Measured properties

## Mg
Experimental results
Sommerfeld coefficient: 1.365 mJ/(mol K²)

## Nb0.3Mo0.7 (bcc)
Experimental results
Sommerfeld coefficient: 1.46 mJ/(mol K²)

## Zr
Experimental results
Sommerfeld coefficient: 2.95 mJ/(mol K²)

## LaN
Experimental results
Sommerfeld coefficient: 3.5 mJ/(mol K²)

## Hf2Rh (Ti2Ni type, annealed 2 h at 1300 °C)
Experimental results
Sommerfeld coefficient: 8.37 mJ/(mol K²)

## UCo2Ge2 (I4/mmm, LT, ThCr2Si2 type)
Experimental results
Sommerfeld coefficient: 34 mJ/(mol K²)

## TaC0.93
Experimental results
Sommerfeld coefficient: 2.68 mJ/(mol K²)

## Ta (bcc)
Experimental results
Sommerfeld coefficient: 5.9 mJ/(mol K²)

## Cu (Fm-3m, fcc)
Experimental results
Sommerfeld coefficient: 0.695 mJ/(mol K²)

## LaPt3Si
Experimental results
Sommerfeld coefficient: 9 mJ/(mol K²)

## Ta0.84W0.16 (Im-3m, A2 (bcc))
Experimental results
Sommerfeld coefficient: 4.36 mJ/(mol K²)

## AuIn2 (Fm-3m, CaF2 type)
Experimental results
Sommerfeld coefficient: 3.15 mJ/(mol K²)

## Cd
Experimental results
Sommerfeld coefficient: 0.687 mJ/(mol K²)

## LaB6
Experimental results
Sommerfeld coefficient: 2.303 mJ/(mol K²)

## W0.90Re0.10 (Im-3m, A2 (bcc))
Experimental results
Sommerfeld coefficient: 1.63 mJ/(mol K²)

## V3.15Si
Experimental results
Sommerfeld coefficient: 23.41 mJ/(mol K²)